Simulation summary

| Compound | Space group | Method | Result |
|---|---|---|---|
| BiSrBaSbO6 | P-1 | r²SCAN | absolute value of the nuclear quadrupole coupling constant of strontium 45.3 MHz; max. NQR freq. (Sr) 7.51 MHz |
| CuZnF4 | C2/c | r²SCAN+U | absolute value of the nuclear quadrupole coupling constant of zinc 9.95 MHz; max. NQR freq. (Zn) 2.83 MHz |
| NiThAs | I4_1md | r²SCAN | absolute value of the nuclear quadrupole coupling constant of nickel 13.2 MHz; max. NQR freq. (Ni) 6.61 MHz; EFG tensor eigenvalue Vzz for As -3.67 ×10²¹ V/m²; EFG asymmetry parameter η at the As site 0.33; absolute value of the nuclear quadrupole coupling constant of arsenic 27.6 MHz; max. NQR freq. (As) 14.0 MHz |
| GdNaCl4 | P-1 | r²SCAN+rVV10 | absolute value of the nuclear quadrupole coupling constant of gadolinium 220 MHz; max. NQR freq. (Gd) 119 MHz |
| Cs3OCl | Pnma | r²SCAN+rVV10 | absolute value of the nuclear quadrupole coupling constant of chlorine 1.71 MHz; max. NQR freq. (Cl) 0.949 MHz |
| AlVTi2 | P4/mmm | r²SCAN | absolute value of the nuclear quadrupole coupling constant of vanadium 2.96 MHz; max. NQR freq. (V) 0.635 MHz; EFG tensor eigenvalue Vzz for Al -1.08 ×10²¹ V/m²; EFG asymmetry parameter η at the Al site 0.00; absolute value of the nuclear quadrupole coupling constant of aluminum 3.82 MHz; max. NQR freq. (Al) 1.15 MHz |
| Al2PdSr | Cmcm | r²SCAN | absolute value of the nuclear quadrupole coupling constant of palladium 136 MHz; max. NQR freq. (Pd) 40.3 MHz; EFG tensor eigenvalue Vzz for Al 2.75 ×10²¹ V/m²; EFG asymmetry parameter η at the Al site 0.01; absolute value of the nuclear quadrupole coupling constant of aluminum 9.73 MHz; max. NQR freq. (Al) 2.92 MHz |
| Cd2SrCs2O4 | C2/m | r²SCAN | absolute value of the nuclear quadrupole coupling constant of strontium 47.8 MHz; max. NQR freq. (Sr) 7.86 MHz; EFG tensor eigenvalue Vzz for Cd -20.1 ×10²¹ V/m²; EFG asymmetry parameter η at the Cd site 0.51 |